Computed values

compound & space group & functional & remark & result \\
\hline
La2Te2HF & P-6m2 & BLYP & - & cell volume V (Z = 1) 152.3 Å³ \\
Pd & Fm-3m & TPSS & - & unit-cell volume (4 atoms) 59.50 Å³ \\
cubic Ni$_2$MnSi & Fm-3m & r2SCAN & - & cell volume (16 atoms) 181.6 Å³ \\
orthorhombic CuSiO$_3$ & Pmma & HSE06+D3(BJ) & not the ground state & unit cell volume (Z = 2) 112.1 Å³; volume per atom 11.21 Å³ \\
hexagonal NbS$_2$ & P6$_3$/mmc & LDA & - & cell volume 106.2 Å³; number of formula units Z 2 \\
LaCo3Ni2 & Cmmm & PBEsol & - & volume of the conventional unit cell 164.9 Å³; number of atoms in the cell 12; volume per atom 13.74 Å³ \\
monoclinic AgGePH$_3$I$_2$Br & Cc & HSE06 & - & cell volume V 1025 Å³; number of formula units Z 4; volume per atom 28.48 Å³ \\
low cristobalite (SiO$_2$) & - & non-SCC DFTB (tight binding) & - & unit-cell volume 162.2 Å³; number of atoms in the cell 12; volume per atom 13.52 Å³ \\
tetragonal AgZn$_2$AlTe$_4$ & I-42m & HSE06 & - & unit cell volume (Z = 2) 478.4 Å³ \\
potassium bismuth fluoride (KBiF6) & R-3, rhombohedral & N12 & - & cell volume V (hexagonal axes, 24 atoms) 394.2 Å³; volume per atom 16.43 Å³ \\
tetragonal Y$_3$PdAg$_2$ & P4/mmm & r2SCAN & - & volume of the unit cell (Z = 1) 138.0 Å³ \\
W2Mo & Cmme & PET-MAD-S 1.6 (machine-learned potential) & - & unit cell volume (Z = 4) 190.9 Å³ \\
ZrHfS4 & R-3m & r2SCAN & - & unit cell volume (hexagonal axes) 348.4 Å³; number of formula units Z 3 \\
orthorhombic KAlO$_2$ & Pna2$_1$ & r2SCAN & - & cell volume V (16 atoms) 232.5 Å³ \\
hexagonal NbWS$_4$ & P-6m2 & PBE+D3(BJ) & - & unit cell volume 107.9 Å³; number of atoms in the cell 6 \\
tetragonal SrAcGaO$_4$ & I4mm & r2SCAN & - & conventional cell volume 194.7 Å³; number of formula units Z 2; volume per atom 13.90 Å³ \\
hexagonal CaGa$_2$ & P6$_3$/mmc & r2SCAN & - & cell volume V (6 atoms) 125.9 Å³ \\
cubic Fr$_2$MoAuI$_6$ & Fm-3m & r2SCAN & - & unit cell volume 1611 Å³; number of formula units Z 4 \\
tetragonal ZnSnO$_2$ & I4mm & LDA & - & unit-cell volume (Z = 2) 125.4 Å³ \\
ZrGeO4 & Cmmm & r2SCAN & - & unit cell volume 133.1 Å³; number of atoms in the cell 12; volume per atom 11.09 Å³ \\
monoclinic BaBiZnF$_7$ & P2$_1$/c & r2SCAN & - & volume of the unit cell (40 atoms) 591.6 Å³ \\
monoclinic Ca$_2$La$_4$CoNi$_3$ & Cm & r2SCAN & - & conventional cell volume 530.8 Å³; number of atoms in the cell 20 \\
monoclinic CoGe & - & PBEsol & - & volume of the unit cell (Z = 8) 206.2 Å³; volume per atom 12.89 Å³ \\
cubic LiV$_2$O$_4$ & Fd-3m & r2SCAN & - & volume of the unit cell 553.3 Å³; number of formula units Z 8 \\
tetragonal SrIrPdGa$_2$ & P4/nmm & r2SCAN & - & cell volume V (10 atoms) 194.0 Å³ \\
Zn2Sb2S5 & P2 & r2SCAN+rVV10 & - & unit-cell volume 224.0 Å³; number of formula units Z 1 \\
TiMo3Co8 & P-4m2 & MACE-MPA-0 (machine-learned potential) & - & unit cell volume 146.3 Å³; number of atoms in the cell 12; volume per atom 12.19 Å³ \\
Ba2Ca2ZnCd & Amm2 & r2SCAN & - & cell volume V 494.0 Å³; number of formula units Z 2; volume per atom 41.16 Å³ \\
monoclinic ZnSiP$_2$ & Cm & PBEsol & - & cell volume 300.1 Å³; number of atoms in the cell 16 \\
CoSb3 & Im-3 & HSE06 & - & cell volume V 730.2 Å³; number of formula units Z 8 \\
cubic HfVFe$_2$ & Fm-3m & PBEsol & - & unit cell volume (16 atoms) 210.6 Å³ \\
rhombohedral Mg$_4$Rh$_2$IrAu & R-3m & SevenNet-0 (machine-learned potential) & - & conventional cell volume (hexagonal axes, 24 atoms) 376.4 Å³ \\